At the DFT (r2SCAN) level, Na4NpO5 in I4/m (600 K) shows a phonon thermal conductivity in the a direction inside one 100 nm grain of 1.8 W m⁻¹ K⁻¹, an intragranular κ_lat along the b axis (grain size 100 nm) of 1.8 W m⁻¹ K⁻¹ and a c-axis lattice thermal conductivity of a single 100 nm grain of 2.8 W m⁻¹ K⁻¹.

According to r2SCAN+rVV10, Sr3As2 in Pnma (at 600 K) has a phonon thermal conductivity in the a direction inside one 100 nm grain of 0.75 W m⁻¹ K⁻¹, an intragranular κ_lat along the b axis (grain size 100 nm) of 0.98 W m⁻¹ K⁻¹ and a c-axis lattice thermal conductivity of a single 100 nm grain of 0.62 W m⁻¹ K⁻¹.

According to r2SCAN+rVV10, INTh in P4/nmm (300 K) has a phonon thermal conductivity in the a direction inside one 100 nm grain of 8.8 W m⁻¹ K⁻¹, an intragranular κ_lat along the b axis (grain size 100 nm) of 8.8 W m⁻¹ K⁻¹ and a c-axis lattice thermal conductivity of a single 100 nm grain of 0.74 W m⁻¹ K⁻¹.

According to DFT (r2SCAN), K2BaTa2O7 in I4/mmm (at 600 K) has a phonon thermal conductivity in the a direction inside one 100 nm grain of 3.4 W m⁻¹ K⁻¹, an intragranular κ_lat along the b axis (grain size 100 nm) of 3.4 W m⁻¹ K⁻¹ and a c-axis lattice thermal conductivity of a single 100 nm grain of 1.0 W m⁻¹ K⁻¹.

According to r2SCAN+U, MnSc2TeO8 in Cmmm (at 600 K) has a phonon thermal conductivity in the a direction inside one 100 nm grain of 6.9 W m⁻¹ K⁻¹, an intragranular κ_lat along the b axis (grain size 100 nm) of 4.9 W m⁻¹ K⁻¹ and a c-axis lattice thermal conductivity of a single 100 nm grain of 9.8 W m⁻¹ K⁻¹.

At the DFT (r2SCAN) level, Ac2O2Se in P-3m1 (300 K) shows a phonon thermal conductivity in the a direction inside one 100 nm grain of 6.7 W m⁻¹ K⁻¹, an intragranular κ_lat along the b axis (grain size 100 nm) of 6.7 W m⁻¹ K⁻¹ and a c-axis lattice thermal conductivity of a single 100 nm grain of 4.0 W m⁻¹ K⁻¹.

According to DFT (r2SCAN), La2EuS4 in I-42d (at 300 K) has a phonon thermal conductivity in the a direction inside one 100 nm grain of 1.4 W m⁻¹ K⁻¹, an intragranular κ_lat along the b axis (grain size 100 nm) of 1.4 W m⁻¹ K⁻¹ and a c-axis lattice thermal conductivity of a single 100 nm grain of 1.5 W m⁻¹ K⁻¹.

At the r2SCAN+rVV10 level, Al2Te5 in C2/m (300 K) shows a phonon thermal conductivity in the a direction inside one 100 nm grain of 0.46 W m⁻¹ K⁻¹, an intragranular κ_lat along the b axis (grain size 100 nm) of 5.2 W m⁻¹ K⁻¹ and a c-axis lattice thermal conductivity of a single 100 nm grain of 0.80 W m⁻¹ K⁻¹.

At the r2SCAN+U level, paramontroseite O2V in Pnma (600 K) shows a phonon thermal conductivity in the a direction inside one 100 nm grain of 4.0 W m⁻¹ K⁻¹, an intragranular κ_lat along the b axis (grain size 100 nm) of 7.0 W m⁻¹ K⁻¹ and a c-axis lattice thermal conductivity of a single 100 nm grain of 2.5 W m⁻¹ K⁻¹.

At the DFT (r2SCAN) level, AsNbO5 in P4/n (600 K) shows a phonon thermal conductivity in the a direction inside one 100 nm grain of 4.1 W m⁻¹ K⁻¹, an intragranular κ_lat along the b axis (grain size 100 nm) of 4.1 W m⁻¹ K⁻¹ and a c-axis lattice thermal conductivity of a single 100 nm grain of 2.5 W m⁻¹ K⁻¹.

According to DFT (r2SCAN), 4H-AlN (300 K) has a phonon thermal conductivity in the a direction inside one 100 nm grain of 93 W m⁻¹ K⁻¹, an intragranular κ_lat along the b axis (grain size 100 nm) of 93 W m⁻¹ K⁻¹ and a c-axis lattice thermal conductivity of a single 100 nm grain of 68 W m⁻¹ K⁻¹.

According to DFT (r2SCAN), AlLaO3 in Imma (600 K) has a phonon thermal conductivity in the a direction inside one 100 nm grain of 5.5 W m⁻¹ K⁻¹, an intragranular κ_lat along the b axis (grain size 100 nm) of 5.0 W m⁻¹ K⁻¹ and a c-axis lattice thermal conductivity of a single 100 nm grain of 5.2 W m⁻¹ K⁻¹.